BiInO3 in Pnma; HSE06 hybrid DFT; volume of the unit cell (20 atoms): 273.9 Å³; volume per atom: 13.70 Å³
Fe2RhPd5 in #55; r2SCAN meta-GGA; unit-cell volume: 228.2 Å³; number of atoms in the cell: 16; volume per atom: 14.26 Å³
CaCuSbTe3 in #11; DFT (PBEsol); conventional cell volume (Z = 2): 339.6 Å³
Be3CdSe4 in #215; PET-OMat-S+D3(BJ) (machine-learned potential); cell volume V: 155.6 Å³; number of formula units Z: 1; volume per atom: 19.45 Å³
trimanganese silicide in #194; r2SCAN meta-GGA (remark: not the ground state; doubtful); unit cell volume (8 atoms): 103.9 Å³; volume per atom: 12.99 Å³
Al10Si21As9 in #115; r2SCAN meta-GGA; cell volume (40 atoms): 859.6 Å³; volume per atom: 21.49 Å³
AgGa in #166; r2SCAN meta-GGA; volume of the unit cell (hexagonal axes, 6 atoms): 102.2 Å³
Ni4SnSi3 in #35; OFR2; conventional cell volume: 202.9 Å³; number of atoms in the cell: 16
In3P2 in #166; r2SCAN meta-GGA; unit cell volume (hexagonal axes): 336.3 Å³; number of atoms in the cell: 15
NiFe2Ti3(PO4)6 in #146; r2SCAN+U; unit cell volume (hexagonal axes): 1311 Å³; number of formula units Z: 3
SbS2 in C2/m; HSE06+D3; cell volume: 583.0 Å³; number of formula units Z: 8
CaScGe2 in Amm2; r2SCAN meta-GGA; volume of the conventional unit cell: 172.6 Å³; number of atoms in the cell: 8; volume per atom: 21.58 Å³
Ti4AuC2Sb in #187; DFT (PBEsol); volume of the unit cell: 112.1 Å³; number of formula units Z: 1; volume per atom: 14.01 Å³
MgCoS2 in #160; r2SCAN meta-GGA; unit-cell volume (hexagonal axes): 245.9 Å³; number of formula units Z: 3; volume per atom: 20.49 Å³
LuScAl2O6 in R3; MACE-MPA-0 (machine-learned potential); conventional cell volume (hexagonal axes): 305.9 Å³; number of formula units Z: 3
Co2NiSn in #216; r2SCAN meta-GGA (remark: doubtful); volume of the conventional unit cell: 208.5 Å³; number of formula units Z: 4
ScAl2Ga2N5 in #44; vdW-DF-C09; cell volume: 234.2 Å³; number of formula units Z: 2
Ba2La2Cu2S4TeSe in #38; PBEsol+D3; unit cell volume: 631.2 Å³; number of atoms in the cell: 24; volume per atom: 26.30 Å³
YAuS2 in #10; r2SCAN meta-GGA; cell volume (Z = 2): 187.6 Å³
Y6Sn2SbTe3 in #12; r2SCAN+rVV10; conventional cell volume (Z = 2): 712.3 Å³
Sc6V6C2NH in #46; r2SCAN meta-GGA; cell volume: 1000 Å³; number of atoms in the cell: 64
molybdic anhydride in #19; r2SCAN meta-GGA; conventional cell volume (48 atoms): 722.4 Å³
TiNb2Sn in #131; HISS; unit-cell volume: 144.9 Å³; number of atoms in the cell: 8
mullite-type PbAlO(BO3); DFT (PBEsol); cell volume (Z = 4): 323.4 Å³